Simulation summary

[r2SCANh] GaAlS₃ (Cc, #9): magnetic moment = 0.00 μB per formula unit
[DFT (r2SCAN)] Ce₅Rh₄ (Pnma, #62): magnetic moment = 4.52 μB per formula unit
[r2SCAN+D3(BJ)] VSnSe3Te (Pm) (remark: another spin order may be lower): magnetic moment = 1.37 μB per formula unit
[DFT (r2SCAN)] BaPr₃Ni₄ (P2₁/m, #11) (remark: 4f moments left out): magnetic moment = 0.00 μB per formula unit